Computed values

Compound & Symmetry & System & Functional & Remark & Result \\
\hline
L12 Rh3Zr & - & - & r2SCAN & - & superconducting gap 0.096 meV; London penetration depth 38 nm; coherence length 780 nm; Sommerfeld coefficient with phonon enhancement 11 mJ/(K² mol of formula units); states of both spins at Fermi level 0.83 per eV per atom; plasma energy 6.2 eV \\
Al3Cu3Ru & R3m, no. 160 & uniaxial strain ε = +2% along [11-20] & r2SCAN & - & density of states within about 0.2 eV of the Fermi level 0.504 states/eV per atom; energy relative to the unstrained cell 1.119 meV/atom; uniaxial stress, positive in tension 1.596 GPa \\
InAg2BS4 & I-4, no. 82 & (001) plane strained biaxially by +1% & PBEsol & doubtful & mean electronic relative permittivity 8.166; long-wavelength refractive index (mean over directions) 2.858 \\
YCa3 & P4/nmm, no. 129 & - & r2SCAN & - & energy of formation 0.03 eV per atom \\
diindium trioxide & Pbcn, no. 60 & (001) plane strained biaxially by +1.5% & PBEsol & doubtful & static permittivity 15.6 \\
In2SiS & R-3m, no. 166 & - & LDA & - & lowest optical phonon at the zone centre (negative if imaginary) 91.22 cm⁻¹ \\
MgAuO2 & Cmmm & - & r2SCAN & - & mean phonon frequency (Mg) 291 cm-1; mean phonon frequency (Au) 137 cm-1; mean phonon frequency (O) 435 cm-1 \\
Mg11(CN2)9(OH)2Cl2 & P-3m1, no. 164 & - & HSE06 & - & computed band gap 2.73 eV \\